According to MACE-MPA-0 (machine-learned potential), CoNi2Si6 in P-3m1 has a conventional cell volume of 119.3 Å³ and a number of atoms in the cell of 9.
At the PBE+D3(BJ) level, antimony sulfide in Pnma shows a unit cell volume of 468.0 Å³ and a number of atoms in the cell of 20.
According to PBEsol, In3AlP2As2 in Pmm2 has a unit cell volume of 202.6 Å³ and a number of formula units Z of 1.
According to PBEsol, CdSrCa3O5 in Cm has a conventional cell volume of 282.4 Å³ and a number of atoms in the cell of 20.
At the MACE-MPA-0 (machine-learned potential) level, TaW2C2 in R-3m shows a cell volume V (hexagonal axes, 15 atoms) of 179.5 Å³ and a volume per atom of 11.97 Å³.
According to PBEsol, Zr12Ag2ZnGa in Fm-3 has a volume of the conventional unit cell (64 atoms) of 1295 Å³.
According to PBE, α-PbO2-type germania has a cell volume of 116.5 Å³ and a number of atoms in the cell of 12.
At the PBEsol level, GaAl2PAs2 in P3m1 shows a unit cell volume (6 atoms) of 132.0 Å³.
At the rev-vdW-DF2 level, Cd2Al2S4Se in P-3m1 shows a conventional cell volume of 197.5 Å³ and a number of formula units Z of 1.
At the vdW-DF3-opt2 level, LiHg2AlSe4 in I-4 shows a unit cell volume (Z = 2) of 417.3 Å³ and a volume per atom of 26.08 Å³.
At the MACE-MPA-0+D3(BJ) (machine-learned potential) level, Hf4Ti2SiGeO16 in P-4m2 shows a conventional cell volume of 282.4 Å³ and a number of atoms in the cell of 24.
At the r2SCAN level, Zr3TaAl2C2 in P3m1 shows a unit-cell volume (8 atoms) of 131.9 Å³.
According to r2SCAN, Rb2Nb3Sn5I in P-6m2 has a cell volume V (11 atoms) of 395.0 Å³ and a volume per atom of 35.91 Å³.
At the Stillinger-Weber (force field) level, Cd5Zn3Se4Te4 in R3m shows a unit-cell volume (hexagonal axes) of 1370 Å³ and a number of atoms in the cell of 48.
At the r2SCAN level, Hg3Zn3SSe5 in P3m1 shows a volume of the conventional unit cell of 306.4 Å³ and a number of atoms in the cell of 12.
According to LDA, Cd2PbSnS4 in Cmmm has a unit-cell volume of 345.2 Å³ and a number of formula units Z of 2.
At the HSE06 level, Li2Sn3(P2O7)2 in P-1 shows a unit cell volume of 344.5 Å³, a number of formula units Z of 1 and a volume per atom of 14.98 Å³.
At the LDA level, TiMoN in I-4m2 shows a volume of the conventional unit cell (12 atoms) of 137.2 Å³.
According to r2SCAN+U, PbFe2PaO8 in I-4m2 has a conventional cell volume (24 atoms) of 317.3 Å³.
At the optB88-vdW level, Pt5CdSi in P4/mmm shows a conventional cell volume of 114.8 Å³, a number of formula units Z of 1 and a volume per atom of 16.41 Å³.
At the r2SCAN level, Mn3Co4Ge in I4/mmm shows a unit cell volume of 183.8 Å³ and a number of atoms in the cell of 16.
According to MACE-MPA-0+D3(BJ) (machine-learned potential), CaC2N2Se2 in C2/c has a unit-cell volume of 533.7 Å³ and a number of atoms in the cell of 28.
According to PET-OMat-S+D3(BJ) (machine-learned potential), POF in Pna21 has a unit cell volume (Z = 4) of 208.2 Å³.
At the r2SCAN level, Ni5Pt7 in Cmmm shows a unit cell volume (24 atoms) of 326.6 Å³.